First-principles data

Nb2AlC MAX phase
functional: PBE
unit cell volume (8 atoms): 117.4 Å³

Cs4HgP2 (space group R-3m, no. 166)
functional: rev-vdW-DF2
unit cell volume (hexagonal axes): 949.1 Å³
number of formula units Z: 3

Ca3FeCoO6 (space group R-3c)
functional: PBE+U
cell volume V (hexagonal axes, 66 atoms): 795.3 Å³

C13H9N3O6S2 (space group P-1, no. 2)
functional: r2SCAN+rVV10
unit cell volume (Z = 2): 695.6 Å³

Rh2CuAl (space group P4/mmm)
functional: r2SCAN
unit cell volume (4 atoms): 51.69 Å³

InSn2 (space group C2/m)
functional: r2SCAN
conventional cell volume (6 atoms): 162.4 Å³
volume per atom: 27.06 Å³

Sc2Ni2Si (space group Immm, no. 71)
functional: r2SCAN+rVV10
unit cell volume: 151.3 Å³
number of atoms in the cell: 10

SnHfSi2S8 (space group Pmmm)
functional: PBE
unit cell volume (Z = 1): 251.2 Å³